Calculated properties

Task: estimate the r2SCAN result for hexagonal YRhSn [P6̄2m, hexagonal].
Answer: bulk modulus 116 GPa

Q: What does r2SCAN give for orthorhombic Ca₂PdAu₃ [Pmm2, orthorhombic]?
A: The bulk modulus is 66 GPa.

Task: estimate the PET-OMat-S (machine-learned potential) result for cubic Rb₃InH₆ [Fm3̄m, cubic].
Answer: bulk modulus 20 GPa

Q: What does MACE-MPA-0 (machine-learned potential) give for tetragonal CdFeRh₄Al₂ [P4/mmm, tetragonal]?
A: The bulk modulus is 185 GPa.

Q: What does r2SCAN+rVV10 give for orthorhombic lanthanum iodide [Cmcm, orthorhombic]?
A: The bulk modulus is 20 GPa.

Task: estimate the r2SCAN result for cubic TiVMoPt [F4̄3m, cubic].
Answer: bulk modulus 206 GPa

Task: estimate the r2SCAN+rVV10 result for Cs4Bi2CdCl12 [R-3m].
Answer: bulk modulus 20 GPa

Task: estimate the r2SCAN result for monoclinic Tb₂Al₃Si₂ [C2/m, monoclinic].
Answer: bulk modulus 93 GPa

Task: estimate the r2SCAN result for hexagonal CaCuSb [P6₃/mmc, hexagonal].
Answer: bulk modulus 58 GPa

Task: estimate the r2SCAN result for tetragonal bismuth copper oxytelluride [P4/nmm, tetragonal].
Answer: bulk modulus 75 GPa

Task: estimate the r2SCAN result for monoclinic La₃Co₂Ga₃ [C2/m, monoclinic].
Answer: bulk modulus 66 GPa

Q: What does LDA give for HfZrGe2 [P4/mmm]?
A: The bulk modulus is 130 GPa.

Q: What does MACE-MPA-0 (machine-learned potential) give for tetragonal AgCuCdSnSe₂S₂ [P4̄, tetragonal] (2 + 2 superlattice)?
A: The bulk modulus is 48 GPa.

Task: estimate the r2SCAN result for orthorhombic Ba₃Ga₄ [Immm, orthorhombic].
Answer: bulk modulus 28 GPa

Q: What does optB86b-vdW give for zinc-blende CuCl [F-43m]?
A: The bulk modulus is 56 GPa.
In the lab, CuCl (F-43m) shows a bulk modulus of 39.3 GPa (sphalerite).

Task: estimate the r2SCAN result for Ce6PaO12 [R-3].
Answer: bulk modulus 139 GPa

Task: estimate the r2SCAN+U result for tetragonal ZnCo₃Fe₈O₁₆ [P4̄m2, tetragonal].
Answer: bulk modulus 184 GPa

Q: What does MACE-MPA-0 (machine-learned potential) give for trigonal HfSc₃Zn₈ [P3m1, trigonal]?
A: The bulk modulus is 85 GPa.

Task: estimate the r2SCAN+rVV10 result for rhombohedral CaPtSc₆I₁₂ [R3̄, rhombohedral].
Answer: bulk modulus 23 GPa

Task: estimate the r2SCAN+U result for Sr2NiO3Cl [P4/nmm].
Answer: bulk modulus 65 GPa

Task: estimate the r2SCAN result for tetragonal Hf₈N₅ [P4̄m2, tetragonal].
Answer: bulk modulus 213 GPa

Q: What does r2SCAN give for monoclinic CuScS₂ [P2/m, monoclinic]?
A: The bulk modulus is 80 GPa.

Q: What does r2SCAN+U give for CaFe2O4-type CaCo₂O₄?
A: The bulk modulus is 216 GPa.

Task: estimate the MACE-MPA-0 (machine-learned potential) result for orthorhombic CrSn₂TaO₈ [Immm, orthorhombic].
Answer: bulk modulus 195 GPa

Task: estimate the r2SCAN result for hexagonal iron diboride [P6/mmm, hexagonal] (on the lattice of AlB2).
Answer: bulk modulus 189 GPa

Task: estimate the r2SCAN result for monoclinic CaYRhGe₂ [C2/m, monoclinic].
Answer: bulk modulus 84 GPa

Task: estimate the r2SCAN result for tetragonal Zn₅Al₄ [I4/mmm, tetragonal].
Answer: bulk modulus 91 GPa

Task: estimate the r2SCAN result for FeCoB2 [P21/m].
Answer: bulk modulus 271 GPa

Q: What does r2SCAN give for rhombohedral Ac₆IrO₁₂ [R3̄, rhombohedral]?
A: The bulk modulus is 116 GPa.

Q: What does r2SCAN give for hexagonal Zr₆RhSb₂ [P6̄2m, hexagonal]?
A: The bulk modulus is 124 GPa.

Task: estimate the r2SCAN+U result for orthorhombic Cu₃SnO₅ [Pna2₁, orthorhombic].
Answer: bulk modulus 138 GPa

Q: What does r2SCAN give for tetragonal Sc₄FeIn₃ [P4/mmm, tetragonal]?
A: The bulk modulus is 74 GPa.